First-principles data

rock-salt cesium fluoride by AM05 => C$_{33}$ 39.2 GPa, C$_{44}$ 8.2 GPa, C$_{66}$ 8.2 GPa; vs measured: C44 7.58 GPa (rocksalt)